{"formula": "Na2In2B2P4O16(OH)2", "sg": "#14", "xc": "r2SCAN", "r²SCAN bandgap excluding SOC [eV]": 5.11}
{"formula": "GaSi3C3N", "sg": "#6", "xc": "r2SCAN", "r²SCAN bandgap excluding SOC [eV]": 3.03}
{"formula": "C24H16Cl4I2N4O4Ru2", "sg": "P-1", "xc": "r2SCAN", "r²SCAN bandgap excluding SOC [eV]": 2.29}
{"formula": "Ca3SiO5", "sg": "Cm", "xc": "r2SCAN", "r²SCAN bandgap excluding SOC [eV]": 4.49}
{"formula": "Li2PbUO6", "sg": "#146", "xc": "r2SCAN", "r²SCAN bandgap excluding SOC [eV]": 1.81}
{"formula": "La2BiH3", "sg": "#12", "xc": "r2SCAN", "r²SCAN bandgap excluding SOC [eV]": 0.78}
{"formula": "C8H4N2S2", "sg": "#14", "xc": "r2SCAN", "r²SCAN bandgap excluding SOC [eV]": 3.07}
{"formula": "Bi3ScTi3O12", "sg": "#7", "xc": "r2SCAN", "r²SCAN bandgap excluding SOC [eV]": 2.74}
{"formula": "NaCdF3", "sg": "R3c", "xc": "r2SCAN", "r²SCAN bandgap excluding SOC [eV]": 4.22}
{"formula": "strontium sulfate", "sg": "#88", "xc": "r2SCAN", "r²SCAN bandgap excluding SOC [eV]": 6.82}